Calculated properties

Crystal	Space group	Case	Functional	Remark	Result
TaOCl$_2$	C2/m	element: O, hole: whole	r2SCAN, with a whole hole	-	position of the first maximum in the first derivative of the full-core-hole O K-edge XAS spectrum 531.3 eV; energy of the first absorption maximum at the oxygen K edge in the full-core-hole (FCH) approximation 531.9 eV; σ$_{abs}$ at the first O K-edge XAS peak (FCH) 1.198 Mb; photon energy of the most intense O 1s NEXAFS resonance with a full core hole 531.9 eV
BaSrRuNbO6	Fddd	element: O, hole: whole	r2SCAN, with a whole hole	may be 1 to 2 eV off in a magnet with no gap	position of the first maximum in the first derivative of the full-core-hole O K-edge XAS spectrum 530.4 eV; energy of the first absorption maximum at the oxygen K edge in the full-core-hole (FCH) approximation 531.2 eV; photon energy of the most intense O 1s NEXAFS resonance with a full core hole 535.2 eV